Crystal  Space group  System  Functional  Remark  Result
Mg2SeTe  P3m1  +6.75% shear strain between [0001] and [1-100]  PET-MAD-S 1.6 (machine-learned potential)  -  elastic strain energy 5.014 meV atom⁻¹; shear stress 0.816 GPa
Na2PdH6  Fm-3m  +3% uniaxial strain along [001], other dimensions held  optB88-vdW  -  elastic strain energy 0.820 meV atom⁻¹; uniaxial stress (tension positive) 1.249 GPa
SiC (carborundum)  #156  -1.5% uniaxial strain parallel to [11-20]  PET-OMAD-S (machine-learned potential)  -  elastic strain energy 3.278 meV atom⁻¹; uniaxial stress (tension positive) -6.785 GPa
Mg3ZnO4  #47  under biaxial strain of -2.4% in the (001) plane  PET-OMAD-S (machine-learned potential)  -  elastic strain energy 13.20 meV atom⁻¹; average in-plane stress (σxx + σyy)/2 (tensile > 0) -9.492 GPa
Co7Ni5  Pmm2  +1% uniaxial strain along [001]  EAM (force field)  -  elastic strain energy 0.408 meV atom⁻¹; uniaxial stress (tension positive) 1.033 GPa
CoB  I41/amd  -0.5% biaxial strain in the (001) plane  PBEsol  -  elastic strain energy 0.563 meV atom⁻¹; average in-plane stress (σxx + σyy)/2 (tensile > 0) -2.563 GPa
PbCd3S4  Cm  +1% biaxial strain in the (100) plane  MACE-MPA-0 (machine-learned potential)  -  elastic strain energy 0.998 meV atom⁻¹; average in-plane stress (σxx + σyy)/2 (tensile > 0) 0.572 GPa
BaMn2Sb2  #139  +2% uniaxial strain parallel to [100]  MACE-MPA-0 (machine-learned potential)  not the ground state  elastic strain energy 1.734 meV atom⁻¹; uniaxial stress (tension positive) 1.073 GPa